DFT results

BaSiF6 (Fm-3m, No. 225), (001)-plane biaxial strain: +4.5%; r²SCAN+D3(BJ) (remark: without LO-TO splitting); highest zone-center phonon frequency 706 cm⁻¹
spinel Sc2MgTe4; r²SCAN+rVV10 (remark: without LO-TO splitting); highest zone-center phonon frequency 258 cm⁻¹
RbTaSCl4 (C2), -1% biaxial strain in the (010) plane; PBEsol (remark: without LO-TO splitting); highest zone-center phonon frequency 466 cm⁻¹
HfPd6In (P4/mmm); PET-OMat-S (machine-learned potential) (remark: without LO-TO splitting); highest zone-center phonon frequency 188 cm⁻¹
Sr4PBiO (I4mm, No. 107); r2SCAN (remark: without LO-TO splitting); highest zone-center phonon frequency 320 cm⁻¹
rock-salt LaS (Fm-3m); revTPSS (remark: without LO-TO splitting); highest zone-center phonon frequency 266 cm⁻¹
CuCdSr4P2As2 (Pm, No. 6); MACE-MPA-0 (machine-learned potential) (remark: without LO-TO splitting); highest zone-center phonon frequency 336 cm⁻¹
NiSrLiF6 (P-31c, No. 163); r²SCAN+U (remark: without LO-TO splitting); highest zone-center phonon frequency 577 cm⁻¹